Computed values

r2SCAN predicts that Zr₂₅Pd₃Ge₁₂ (P-31m) has a net magnetic moment of 0.00 μB per formula unit.